Task: estimate the a fit to the RPA's screening (on r²SCAN's bands) result for silver thioarsenate (Pmn21).
Answer: inverse screening length 1.25 Å⁻¹

Task: estimate the a fit to the RPA's screening (on r²SCAN's bands) result for chalcopyrite copper gallium sulfide.
Answer: inverse screening length 1.30 Å⁻¹